crystal & symmetry & system & method & result \\
\hline
tungsten telluride & - & free-standing 2D crystal & r2SCAN & ionization potential (IP) 4.9 eV \\
tetragonal ordered Hg₀.₇₅Cd₀.₂₅S & I4̄2m & (110)-oriented surface, top layer HgCdS₂, then Hg₂S₂, from the bulk band edges & HSE06 & surface ionization potential (IP) 6.2 eV \\
MgGaAlO4 & Imma & (001) surface & r2SCAN & surface ionization potential (IP) 8.1 eV \\
FeNbO4 & P-421m & (110) surface & r2SCAN+U & surface ionization potential (IP) 7.6 eV \\
hexagonal Sc₂(HPO₃)₃ & P6₃/m & (101̄1)-oriented surface, top layer H, then O and ScPO₂, from the bulk band edges & r2SCAN & surface ionization potential (IP) 7.7 eV \\
orthorhombic K₂SnCl₂F₂ & Pnma & (010)-oriented surface & r2SCAN+rVV10 & surface ionization potential (IP) 5.8 eV \\
orthorhombic HfP₂S₆ & Fdd2 & (110)-oriented surface & r2SCAN & surface ionization potential (IP) 6.2 eV \\
rhombohedral KGdS₂ & R3̄m & (101̄4)-oriented surface, top layer S, then KGd, from the bulk band edges & HSE06 & surface ionization potential (IP) 5.4 eV \\
tetragonal PbZr₃O₈ & I4̄2m & (114)-oriented surface, top layer half a layer of O, then 2 O (out of 3 O) and PbZr, from the bulk band edges & r2SCAN & surface ionization potential (IP) 7.9 eV \\
monoclinic Cu₂ZnSiTeSe₃ & Cm & (110)-oriented surface, top layer half a layer of Zn, then Se, from the bulk band edges & r2SCAN & surface ionization potential (IP) 5.1 eV \\
ZnInGaSe4 & I-4 & (100) surface, ending in 2 Se over ZnInGa, from the bulk band edges & HSE06 & surface ionization potential (IP) 6.9 eV \\
cubic Cs₂PaUO₆ & Fm3̄m & (100)-oriented surface & r2SCAN & surface ionization potential (IP) 2.5 eV \\
orthorhombic In₅SnSb₃Te & C222₁ & (011)-oriented surface & r2SCAN+rVV10 & surface ionization potential (IP) 4.7 eV \\
triclinic ordered Ge₀.₁₈₇₅Si₀.₈₁₂₅ & P1 & (2̄11)-oriented surface, top layer GeSi₇, then Ge₂Si₆, from the bulk band edges & r2SCAN & surface ionization potential (IP) 5.1 eV \\
tetragonal Rb₂MgSnTe₄ & I4̄2m & (110)-oriented surface & r2SCAN & surface ionization potential (IP) 3.5 eV \\
rhombohedral ordered GeTe₀.₅Se₀.₅ & R3̄m & (0001)-oriented surface, top layer half a layer of Ge, then Se, from the bulk band edges & r2SCAN & surface ionization potential (IP) 4.2 eV \\